At the r2SCAN level, Ca2Ir2Zn3Sn (Cm) shows an E_hull of 66 meV per atom, an E_coh of 3.71 eV/atom, a DOS at E_F of 0.50 per eV per atom, a γ_band of 9.44 mJ/(mol K²), a crystal density of 8.08 g/cc and a ΔE_f with SOC of -0.431 eV/atom. At the r2SCAN level, trigonal Ra3AmTa2O9 (P-3m1) shows an E_hull of 0.0 meV per atom, an E_coh of 6.38 eV/atom, a DOS at E_F of 0.16 per eV per atom, a γ_band of 5.5 mJ/(mol K²), a crystal density of 9.99 g/cc and a ΔE_f with SOC of -3.166 eV/atom. According to r2SCAN, Sc4PdAu2Zn (R-3m) has an E_hull of 6 meV per atom, an E_coh of 4.33 eV/atom, a DOS at E_F of 0.59 per eV per atom, a γ_band of 11.12 mJ/(mol K²), a crystal density of 8.23 g/cc and a ΔE_f with SOC of -0.783 eV/atom. At the r2SCAN level, tetragonal MnNi3Pt12 (P4/mmm) shows an E_hull of 18 meV per atom, an E_coh of 5.52 eV/atom, a DOS at E_F of 1.21 per eV per atom, a γ_band of 45.6 mJ/(mol K²), a crystal density of 18.46 g/cc and a ΔE_f with SOC of -0.177 eV/atom. According to r2SCAN, orthorhombic Sr3Mg2Zn9 (Immm) has an E_hull of 8 meV per atom, an E_coh of 1.80 eV/atom, a DOS at E_F of 0.40 per eV per atom, a γ_band of 13.2 mJ/(mol K²) and a crystal density of 5.10 g/cc. According to r2SCAN, monoclinic SrPt3Ge2 (C2/m) has an E_hull of 50 meV per atom, an E_coh of 5.16 eV/atom, a DOS at E_F of 0.39 per eV per atom, a γ_band of 5.52 mJ/(mol K²), a crystal density of 11.78 g/cc and a ΔE_f with SOC of -0.699 eV/atom. At the r2SCAN level, tetragonal Pd4Sb (I4/m) shows an E_hull of 15 meV per atom, an E_coh of 4.13 eV/atom, a DOS at E_F of 0.46 per eV per atom, a γ_band of 5.40 mJ/(mol K²), a crystal density of 11.41 g/cc and a ΔE_f with SOC of -0.337 eV/atom. At the r2SCAN level, hexagonal NbCoRu (P6_3/mmc) shows an E_hull of 36 meV per atom, an E_coh of 5.99 eV/atom, a DOS at E_F of 0.58 per eV per atom, a γ_band of 4.14 mJ/(mol K²) and a crystal density of 10.24 g/cc. According to r2SCAN, tetragonal Sr2Au3GaAl4 (P-4m2) has an E_hull of 7 meV per atom, an E_coh of 3.75 eV/atom, a DOS at E_F of 0.42 per eV per atom, a γ_band of 10.0 mJ/(mol K²), a crystal density of 7.41 g/cc and a ΔE_f with SOC of -0.662 eV/atom. According to r2SCAN, ZrOsSi (Pnma) has an E_hull of 5 meV per atom, an E_coh of 7.07 eV/atom, a DOS at E_F of 0.13 per eV per atom, a γ_band of 0.96 mJ/(mol K²), a crystal density of 10.58 g/cc and a ΔE_f with SOC of -0.902 eV/atom. At the r2SCAN level, Cu2Au4Zn5 (P2/m) shows an E_hull of 54 meV per atom, an E_coh of 2.76 eV/atom, a DOS at E_F of 0.27 per eV per atom, a γ_band of 7.0 mJ/(mol K²), a crystal density of 12.26 g/cc and a ΔE_f with SOC of -0.154 eV/atom. At the r2SCAN level, tetragonal Ni2RhAl3 (P4/mmm) shows an E_hull of 16 meV per atom, an E_coh of 5.08 eV/atom, a DOS at E_F of 0.37 per eV per atom, a γ_band of 5.22 mJ/(mol K²) and a crystal density of 6.80 g/cc. According to r2SCAN, orthorhombic AuInSn (Pnma) has an E_hull of 17 meV per atom, an E_coh of 3.21 eV/atom, a DOS at E_F of 0.30 per eV per atom, a γ_band of 2.13 mJ/(mol K²), a crystal density of 9.78 g/cc and a ΔE_f with SOC of -0.202 eV/atom. According to r2SCAN, monoclinic Mg3Pd2Zn4 (C2/m) has an E_hull of 56 meV per atom, an E_coh of 2.53 eV/atom, a DOS at E_F of 0.26 per eV per atom, a γ_band of 5.58 mJ/(mol K²) and a crystal density of 6.24 g/cc. According to r2SCAN, orthorhombic Rh4Pb5 (Fmmm) has an E_hull of 10 meV per atom, an E_coh of 4.12 eV/atom, a DOS at E_F of 0.38 per eV per atom, a γ_band of 8.01 mJ/(mol K²), a crystal density of 12.6 g/cc and a ΔE_f with SOC of -0.104 eV/atom. At the r2SCAN level, trigonal Nb2C (P-3m1) shows an E_hull of 11 meV per atom, an E_coh of 7.41 eV/atom, a DOS at E_F of 0.27 per eV per atom, a γ_band of 1.95 mJ/(mol K²) and a crystal density of 7.75 g/cc. Experimentally, it has a density of 7.85 g/cm³ (Mo2C type, x-ray). Experimentally, Nb2C (hexagonal, P63/mmc) has a cohesive energy of 8.1 eV per atom (atomization energy from thermochemical data at 298 K). Experimentally, NbC0.5 (alloy, orthorhombic) has a Sommerfeld coefficient of 0.839 mJ/(mol K²). At the r2SCAN level, LaYGa2Al2 (P-3m1) shows an E_hull of 30 meV per atom, an E_coh of 4.16 eV/atom, a DOS at E_F of 0.45 per eV per atom, a γ_band of 6.42 mJ/(mol K²) and a crystal density of 5.06 g/cc. According to r²SCAN+rVV10, Tb5Br8 (C2/m) has an E_hull of 61 meV per atom, a DOS at E_F of 0.32 per eV per atom, a γ_band of 9.8 mJ/(mol K²), a crystal density of 6.04 g/cc and a total mag. moment w/o 4f contribution of 0.50 μB per formula unit. According to r2SCAN, hexagonal ScNb6Sn6 (P6/mmm) has an E_hull of 0.0 meV per atom, an E_coh of 5.09 eV/atom, a DOS at E_F of 0.20 per eV per atom, a γ_band of 6.1 mJ/(mol K²), a crystal density of 7.92 g/cc and a ΔE_f with SOC of -0.306 eV/atom. At the r2SCAN level, rhombohedral Ti2AuAl3 (R-3m) shows an E_hull of 18 meV per atom, an E_coh of 4.42 eV/atom, a DOS at E_F of 0.67 per eV per atom, a γ_band of 9.48 mJ/(mol K²), a crystal density of 6.42 g/cc and a ΔE_f with SOC of -0.513 eV/atom. At the r2SCAN level, NiPd6Pt2 (C2/m) shows an E_hull of 24 meV per atom, an E_coh of 4.54 eV/atom, a DOS at E_F of 1.07 per eV per atom, a γ_band of 22.68 mJ/(mol K²), a crystal density of 13.68 g/cc and a ΔE_f with SOC of -0.029 eV/atom. At the r2SCAN level, Hf7B6CN2 (Cmmm) shows an E_hull of 47 meV per atom, an E_coh of 7.38 eV/atom, a DOS at E_F of 0.26 per eV per atom, a γ_band of 9.8 mJ/(mol K²), a crystal density of 12.32 g/cc and a ΔE_f with SOC of -1.203 eV/atom. At the r2SCAN level, orthorhombic Sc5Tl6 (Immm) shows an E_hull of 41 meV per atom, an E_coh of 3.25 eV/atom, a DOS at E_F of 0.51 per eV per atom, a γ_band of 13.2 mJ/(mol K²), a crystal density of 8.99 g/cc and a ΔE_f with SOC of -0.334 eV/atom. According to r2SCAN, tetragonal Sc5CoCu4 (P4/mmm) has an E_hull of 1 meV per atom, an E_coh of 4.32 eV/atom, a DOS at E_F of 0.62 per eV per atom, a γ_band of 14.7 mJ/(mol K²) and a crystal density of 5.35 g/cc.